DFT results

Task: estimate the PBEsol result for Y2SSe2 in Immm (-1.5% biaxial strain in the (100) plane).
Answer: strain energy per atom 5.204 meV atom⁻¹ and average in-plane stress (σxx + σyy)/2 (tensile > 0) -2.047 GPa

Q: What does AM05 give for TiNiGe in Pnma (+1.5% biaxial strain in the (001) plane)?
A: The strain energy per atom is 5.492 meV atom⁻¹ and the average in-plane stress (σxx + σyy)/2 (tensile > 0) is 4.283 GPa.

Q: What does HSE06 give for monoclinic Ba3SrAg4Se6 in Cm (-1.5% (100) biaxial strain, out-of-plane dimension fixed) (remark: doubtful: two programs disagree under PBEsol)?
A: The strain energy per atom is 4.224 meV atom⁻¹.

Task: estimate the r2SCAN+D3(BJ) result for InAl2B2As5 in R3m (+1.12% shear strain between [11-20] and [0001]).
Answer: strain energy per atom 0.326 meV atom⁻¹ and tangential stress 0.467 GPa

Task: estimate the LDA result for cubic K2NaIrH6 in Fm-3m (-0.8% equibiaxial strain in (110)).
Answer: strain energy per atom 0.509 meV atom⁻¹ and average in-plane stress (σxx + σyy)/2 (tensile > 0) -0.673 GPa

Q: What does PBEsol give for tetragonal YAu2GaAl in P4/nmm (+0.8% equibiaxial strain in (001)) (remark: doubtful)?
A: The strain energy per atom is 0.796 meV atom⁻¹.

Q: What does OFR2 give for cubic Cu3N in Pm-3m (ε = +3% along [111], all other strain components zero)?
A: The strain energy per atom is 4.557 meV atom⁻¹ and the uniaxial tensile stress (negative in compression) is 4.026 GPa.

Q: What does MEAM (force field) give for monoclinic Mn5Fe in Cm (-1.6% equibiaxial strain in (100))?
A: The strain energy per atom is 3.105 meV atom⁻¹ and the average in-plane stress (σxx + σyy)/2 (tensile > 0) is -2.619 GPa.

Q: What does r2SCAN give for c-Zr3N4 in I-43d (-0.5% biaxial strain in the (110) plane)?
A: The strain energy per atom is 0.663 meV atom⁻¹ and the average in-plane stress (σxx + σyy)/2 (tensile > 0) is -1.948 GPa.

Q: What does MACE-MPA-0 (machine-learned potential) give for tetragonal LaCuGa3 in I4mm (ε = +2% along [110], all other strain components zero)?
A: The strain energy per atom is 2.639 meV atom⁻¹ and the uniaxial tensile stress (negative in compression) is 2.103 GPa.

Task: estimate the PBEsol result for KLaZrSnO6 in I-4 (-2% biaxial strain in the (110) plane).
Answer: strain energy per atom 12.43 meV atom⁻¹ and average in-plane stress (σxx + σyy)/2 (tensile > 0) -7.370 GPa

Task: estimate the MACE-MPA-0 (machine-learned potential) result for orthorhombic La2YBiO4Te2 in Amm2 (under uniaxial strain of -3% in the [010] direction).
Answer: strain energy per atom 7.593 meV atom⁻¹ and uniaxial tensile stress (negative in compression) -3.826 GPa

Q: What does Stillinger-Weber (force field) give for zinc blende ZnS ([110]–[001] shear strain: +3%)?
A: The strain energy per atom is 1.354 meV atom⁻¹ and the tangential stress is 0.748 GPa.

Task: estimate the PBE0 result for orthorhombic BaCu2GeSe4 in I222 (-1.5% equibiaxial strain in (001)).
Answer: strain energy per atom 2.463 meV atom⁻¹ and average in-plane stress (σxx + σyy)/2 (tensile > 0) -1.006 GPa

Q: What does TM give for Ruddlesden–Popper Sr4Ti3O10 (-1% equibiaxial strain in (001))?
A: The strain energy per atom is 3.100 meV atom⁻¹ and the average in-plane stress (σxx + σyy)/2 (tensile > 0) is -3.664 GPa.

Task: estimate the MACE-MPA-0 (machine-learned potential) result for monoclinic Sn3PbO8 in Pm (-1% equibiaxial strain in (001)) (remark: doubtful: it relaxed to a cell whose proportions differ from the given one's by over 8%).
Answer: strain energy per atom 1.046 meV atom⁻¹ and average in-plane stress (σxx + σyy)/2 (tensile > 0) -1.204 GPa

Q: What does r2SCAN+rVV10 give for rhombohedral GeSb2S4 in R-3m (-3% (0001) biaxial strain, out-of-plane dimension fixed)?
A: The strain energy per atom is 19.00 meV atom⁻¹ and the average in-plane stress (σxx + σyy)/2 (tensile > 0) is -4.699 GPa.

Task: estimate the N12 result for BaCF in C2/m (+1.5% shear strain between [100] and [010]).
Answer: strain energy per atom 0.301 meV atom⁻¹ and tangential stress 0.326 GPa

Q: What does PET-OMat-S (machine-learned potential) give for ST12 Ge (+1.5% equibiaxial strain in (100))?
A: The strain energy per atom is 3.810 meV atom⁻¹ and the average in-plane stress (σxx + σyy)/2 (tensile > 0) is 1.781 GPa.

Task: estimate the PBEsol result for Ag2AsS3 in Imm2 (-1.5% biaxial strain in the (100) plane).
Answer: strain energy per atom 2.681 meV atom⁻¹ and average in-plane stress (σxx + σyy)/2 (tensile > 0) -1.336 GPa

Q: What does PBEsol give for tetragonal AgAlSe2 in P-4m2 (+1.2% equibiaxial strain in (001))?
A: The strain energy per atom is 0.995 meV atom⁻¹ and the average in-plane stress (σxx + σyy)/2 (tensile > 0) is 0.682 GPa.